Calculated properties

* Sc2O2Te in I4/mmm: r2SCAN+SOC (remark: The undoped crystal's own electrons and holes change the coefficient by 10 μV/K or more up to 10¹⁹ per cm³ at 600 K and up to 10²⁰ at 900 K, and the second set's often at heavier doping and lower temperature too. Those values hang on the gap, and on giving electrons and holes the same relaxation time. r2SCAN usually makes a gap too narrow. HSE06 gives these bands a gap of 0.55 eV) undoped conductivity over relaxation time (300 K) 0.011 ×10¹⁸ per Ω m s, undoped conductivity over relaxation time (600 K) 0.79 ×10¹⁸ per Ω m s, undoped conductivity over relaxation time (900 K) 3.8 ×10¹⁸ per Ω m s
* vanadium oxymonochloride in Pmmn, at a temperature of 300 K: r2SCAN+U+rVV10 median speed (heat carriers along the worst direction) 1.5 km/s, median lifetime (heat carriers along the worst direction) 51 ps
* NiCaGe in C2/m: DFT (r2SCAN) states at the Fermi level 0.48 per eV per atom
* Nb6AlSn in Pm-3: DFT (r2SCAN) electrons per atom (filled shells, Sn 5p) 2.8, band centre from the Fermi level (filled shells, Sn 5p) -3.23 eV
* Ti2AlC/AlAs(001) Schottky junction: r2SCAN with HSE06 band edges (remark: this method failed a lab check: a barrier's change between two contacts on one III–V crystal; this method failed a lab check: a barrier's change between two nitrides or other such compounds on Si or Ge) electron barrier 0.75 eV, hole barrier 1.24 eV
* polar orthorhombic hafnium(IV) oxide in Pca21, lanthanum on the hafnium site adjacent to tantalum on the hafnium site (La_Hf–Ta_Hf): hybrid DFT (HSE06) (remark: some electrons of La_Hf–Ta_Hf(-4) may be the host's own; La_Hf–Ta_Hf(-4) may not be converged; some electrons of Ta_Hf(-3) may be the host's own) binding energy (positive if they attract) (La_Hf(-1) + Ta_Hf(-3) → La_Hf–Ta_Hf(-4)) 0.00 eV
* Y3N5 in P4/mmm: DFT (r2SCAN) bulk modulus 83 GPa
* Rh2IrZn8 in Immm: DFT (r2SCAN) reflectance (450 nm) 48 %, reflectance (550 nm) 52 %, reflectance (633 nm) 56 %, reflectance (650 nm) 56 %
* cubic diindium trioxide, carbon on the oxygen site adjacent to tungsten on the indium site (C_O–W_In): PBE0 (remark: C_O–W_In(+5) has rearranged away from the named sites; the host may rearrange around C_O–W_In(+5); C_O–W_In(+5) may not be converged; a level of C_O–W_In may be missing) transition level above valence band (+5/+3) 1.64 eV
* Sc3CoP2 in Pnma: DFT (r2SCAN) volume 17 Å³ per atom
* BaGeSi3O9 in P-6c2: DFT (r2SCAN) refractive indices for light polarised (across c) 1.678, refractive indices for light polarised (along c) 1.658
* LaTaO4 in P2/c: DFT (r2SCAN) rms displacement at 298 K (La, a) 0.066 Å, rms displacement at 298 K (La, b) 0.067 Å, rms displacement at 298 K (La, c) 0.065 Å, rms displacement at 298 K (Ta, a) 0.060 Å, rms displacement at 298 K (Ta, b) 0.064 Å, rms displacement at 298 K (Ta, c) 0.054 Å